Computed values

TiFeP (space group No. 189) was studied in r²SCAN, where its PDOS(EF) of titanium 3d orbitals per eV per atom of Ti equals 0.66, its PDOS(EF) of iron 3d orbitals per eV per atom of Fe equals 0.45 and its PDOS(EF) of phosphorus 3p orbitals per eV per atom of P equals 0.073.